Computed values

Sc3CeLi4S8 (R-3m)
functional: r2SCAN
volume magnetization μ0M: 0.038 T
spin polarisation at the Fermi level: 71 %